Crystal	Symmetry	System	Functional	Remark	Result
IrCuAl6	P4/mmm	Mn substituting for Cu, 1 in 4	PBEsol+DMFT	-	maximum dynamically screened moment of a d shell in the paramagnetic state 1.937 μB; maximum instantaneous local moment of a d shell 2.583 μB
Ca3Co4O9	P1	-	r²SCAN+U	-	mean Bader effective charge QB of Ca 1.62 e; mean Bader effective charge QB of Co 1.58 e; mean Bader effective charge QB of O -1.24 e
Mg2CuAlSe4	I-42m	biaxial ε∥ = +3%, (100) plane	r2SCAN	-	softest optical mode frequency at q = 0 (negative if unstable) 69.70 cm⁻¹
MgBeO2	Pna21	hole trapped by its own lattice distortion	r2SCAN	-	polaron binding energy 0.82 eV; energy level above the valence band maximum 2.89 eV; structural distortion energy ΔE_dist 2.07 eV; hopping barrier 0.20 eV
AgPd(SO4)2	P-1	-	r2SCAN	-	bulk modulus divided by modulus of rigidity 2.09; longitudinal wave velocity 4.08 km s⁻¹; vt 2.20 km s⁻¹; average speed of sound 2.46 km s⁻¹; Debye temperature 320 K; lower limit of lattice thermal conductivity 0.90 W m⁻¹ K⁻¹
alpha-quartz SiO2	-	C_{Si}-Hf_{Si} pair	PBE0	C_Si–Hf_Si can rearrange into a lower defect	binding energy Eb (isolated defects minus complex) for C_{Si}⁺ + Hf_{Si}⁰ → (C_{Si}-Hf_{Si})⁺ 0.95 eV; binding energy Eb (isolated defects minus complex) for C_{Si}⁰ + Hf_{Si}⁰ → (C_{Si}-Hf_{Si})⁰ 0.71 eV
Cs2ThSnTe4	P2/m	-	r²SCAN+rVV10 shifted to the HSE06 gap	-	calculated offset of the absorption onset above the band gap 0.74 eV; direct absorption onset at α = 10 μm⁻¹ 2.35 eV; direct absorption coefficient at 589 nm 1.2 per μm; theoretical maximum power conversion efficiency of a 0.5 μm thick solar cell from direct absorption 13.6 %
Cs2LiMn(CN)6	Fm-3m	-	r2SCAN	-	zz component of the C electric-field-gradient tensor in its principal axis system -5.87 ×10²¹ V/m²; asymmetry parameter η of the C EFG tensor 0.00; zz component of the N electric-field-gradient tensor in its principal axis system -8.90 ×10²¹ V/m²; asymmetry parameter η of the N EFG tensor 0.00; absolute value of eQV_zz/h at the nitrogen nucleus 4.40 MHz; highest N NQR frequency 3.30 MHz
NbZr3N4	Pmmm	keeping the HfZr3N4 lattice	PBEsol+DMFT	-	maximum dynamically screened moment of a d shell in the paramagnetic state 0.117 μB; maximum instantaneous local moment of a d shell 1.611 μB; mass enhancement m*/m 1.058
CaBiO(PO4)	P-1	-	r2SCAN	-	energy offset between the first and second valence bands 0.44 eV
CsS2IO8	C2/m	-	r²SCAN shifted to the HSE06 gap	-	RI (long-wavelength limit) 1.71; electronic part of the relative permittivity (εel) 2.93; index of refraction at 589 nm 1.75; Δn(λ → ∞) 0.285; Δn(589 nm) 0.325; Abbe coefficient 24
LaIrAs2	R-3m	-	r2SCAN	-	number of 5d electrons per lanthanum atom in filled states 2.1; number of 4f electrons per lanthanum atom in filled states 0.3; centre of gravity of the occupied La 4f states with respect to the top of the valence band -2.05 eV; number of 5d electrons per iridium atom in filled states 7.9; centre of gravity of the occupied Ir 5d states with respect to the top of the valence band -3.48 eV; number of 4s electrons per arsenic atom in filled states 1.5